{"compound": "Mo3Si4", "space_group": "#139", "system": "(0 0 1)-oriented surface, sites: 1", "method": "RPA, on RPBE's structures", "adsorption energy of C in the RPA [eV]": 1.42, "adsorption energy of O in the RPA [eV]": -0.37, "adsorption energy of C less that of O in the RPA [eV]": 1.79}